PET-OMAD-S (machine-learned potential) run on PbSn [Pmma, orthorhombic] finished: unit-cell volume = 151.9 Å³, number of atoms in the cell = 4
r2SCAN run on Ca2FeRu3Si2P2 [Ima2, orthorhombic] finished: conventional cell volume = 637.5 Å³, number of formula units Z = 4
TM run on BaPtSi3 [I4mm, tetragonal] finished: cell volume V (Z = 2) = 190.9 Å³
r2SCAN run on Cs2ZrBr3I3 [R3m] finished: conventional cell volume (hexagonal axes, 27 atoms) = 1135 Å³
HSE06 run on BaLaMgTaO6 [R3, rhombohedral] finished: volume of the unit cell (hexagonal axes) = 394.8 Å³, number of formula units Z = 3
r2SCAN run on Pb2GeS4 [P21/c, monoclinic] finished: cell volume = 744.0 Å³, number of atoms in the cell = 28, volume per atom = 26.57 Å³
PET-OMat-S (machine-learned potential) run on Ti2Nb4NiRu5 [I4/mmm, tetragonal] finished: unit cell volume (24 atoms) = 369.0 Å³
r2SCAN+rVV10 run on CsAuCl3 [P-421c, tetragonal] finished: unit cell volume = 683.2 Å³, number of formula units Z = 4
r2SCAN+rVV10 run on BaZnTi2N4 [P213, cubic] finished: unit-cell volume = 465.0 Å³, number of formula units Z = 4, volume per atom = 14.53 Å³
LDA run on zinc tin antimonide (ZnSnSb2) [P-4m2, tetragonal] finished: volume of the conventional unit cell = 119.4 Å³, number of formula units Z = 1, volume per atom = 29.85 Å³
r2SCAN run on Co2Pt3Ga [Immm] finished: conventional cell volume = 331.9 Å³, number of atoms in the cell = 24, volume per atom = 13.83 Å³
PBEsol run on CuAl2Se3I [Cm] finished: unit cell volume (Z = 2) = 345.4 Å³
PET-MAD-S 1.6 (machine-learned potential) run on Al6P2As3Sb [Cm, monoclinic] finished: volume of the unit cell (Z = 2) = 553.7 Å³
r2SCAN run on fergusonite-type europium tantalate finished: volume of the unit cell = 305.3 Å³, number of atoms in the cell = 24
MACE-MPA-0 (machine-learned potential) run on Pd3Ni3Mn2N2 [P4mm, tetragonal] finished: cell volume = 123.8 Å³, number of atoms in the cell = 10
vdW-DF2 run on Co2CuIn [P4/mmm] finished: conventional cell volume = 59.24 Å³, number of formula units Z = 1
PBEsol run on Ge4Se3S [Cm, monoclinic] finished: unit-cell volume = 420.0 Å³, number of formula units Z = 2
PBEsol run on SrPbAlNbO6 [F-43m] finished: volume of the unit cell = 474.2 Å³, number of formula units Z = 4
r2SCAN run on Zr4Se5 [I4/m, tetragonal] finished: volume of the unit cell (Z = 2) = 388.1 Å³
PET-OMAD-S (machine-learned potential) run on Sr2Pd2SbAs [C2/m] finished: volume of the conventional unit cell = 596.7 Å³, number of formula units Z = 4, volume per atom = 24.86 Å³
r2SCAN+rVV10 run on TiMo3Sb4O4F36 [P1, triclinic] finished: unit cell volume (Z = 1) = 678.2 Å³
vdW-DF-cx run on NaCl-type holmium(III) nitride finished: unit cell volume = 112.8 Å³, number of formula units Z = 4, volume per atom = 14.10 Å³
PET-OMAD-S+D3(BJ) (machine-learned potential) run on GeSi5C6 [Cm, monoclinic] finished: unit-cell volume (Z = 2) = 249.8 Å³
r2SCAN run on Au2SiP2 [Cmcm] finished: volume of the unit cell (Z = 4) = 394.4 Å³